Task: estimate the r2SCAN+rVV10 with HSE06 band edges result for S vacancy in Sr3TeS2 (Immm) (remark: further charges may be stable).
Answer: unpaired electrons (charge +2) 0.00, unpaired electrons (charge +1) 1 and unpaired electrons (charge 0) 0.00

Q: What does r2SCAN+rVV10 give for Rb₂MnNp₂Te₆ (C2/m)?
A: The electrons per atom (filled shells, Rb 4p) is 6.0, the band centre from the Fermi level (filled shells, Rb 4p) is -11.56 eV, the electrons per atom (filled shells, Mn 3d) is 5.4, the band centre from the Fermi level (filled shells, Mn 3d) is -3.36 eV, the electrons per atom (filled shells, Np 6d) is 2.2 and the electrons per atom (filled shells, Np 5f) is 4.1.

Task: estimate the MACE-MPA-0 (machine-learned potential) result for YPb₂SbO₆ (C2/m) (strained +3% in shear between [001] and [010]) (remark: without LO-TO splitting).
Answer: highest zone-center phonon frequency 680 cm⁻¹

Q: What does PET-MAD-S 1.6 (machine-learned potential) give for Pb₆S₂Te₃Se (C2)?
A: The formation energy is -0.58 eV per atom.

Q: What does revTPSS give for Ag₃P (Pm-3m)?
A: The mean electron effective mass is 0.28 electron masses.

Task: estimate the DFT-r2SCAN result for βII-Li₂ZnSiO₄.
Answer: largest shear thickness coupling k2 8.3 %, largest clamped film e31f 0.75 C/m² and largest harvesting figure 8.8 GPa

Q: What does DFT-r2SCAN give for the (100) face of A15 V₃Ga (Pm-3n) (half a plane of V termination above V₂Ga)?
A: The outer atoms move out from slab middle (V) is -0.04 Å.

Task: estimate the DFT-r2SCAN result for Ba₄BiInO₈ (Cmmm).
Answer: formation energy -2.37 eV per atom

Q: What does HSE06 + SOC give for electrons in Cs2PtH6 (Fm-3m)?
A: The Seebeck coefficient at 300 K (doping 1e+18 per cm³) is -599 μV/K, the Seebeck coefficient at 300 K (doping 1e+19 per cm³) is -402 μV/K, the Seebeck coefficient at 300 K (doping 1e+20 per cm³) is -212 μV/K and the Seebeck coefficient at 300 K (doping 1e+21 per cm³) is -71 μV/K.

Task: estimate the r2SCAN+U result for Ca₃Fe₃SbSi₂O₁₄ (P321).
Answer: Curie Weiss temperature -102 K

Task: estimate the DFT-r2SCAN result for Ba6InSi2 (Immm).
Answer: calculated band gap 0.00 eV

Q: What does r2SCAN+rVV10 give for orthorhombic TaB(010) grown on orthorhombic GeAsSe(001)?
A: The shortest distance across is 2.36 Å and the interface dipole is -0.61 eV.

Task: estimate the HSEsol result for Ca3Hf2O7 (Cmc21).
Answer: net magnetic moment 0.00 μB per atom

Q: What does DFT-r2SCAN give for Li₆MgO₄ (P4₂/nmc)?
A: The electron density of states mass is 0.65 m_e, the effective density of conduction states at 300 K is 1.3e+19 per cm³, the distance to the next conduction band is 0.68 eV, the hole mass is 3.4 m_e, the hole density of states mass is 7.4 m_e and the effective density of valence states at 300 K is 5.1e+20 per cm³.

Q: What does DFT-HSE06 give for LiNbTcBi (F-43m)?
A: The calculated least direct gap is 1.49 eV and the density is 10.28 g/cm³.

Task: estimate the r2SCAN with hybrid band edges result for the Hf₀.₈Ge₀.₂O₂/Si₃Ge interface (remark: a learned potential made the glass; this method failed its lab check).
Answer: electron barrier 1.816 eV and hole barrier 3.338 eV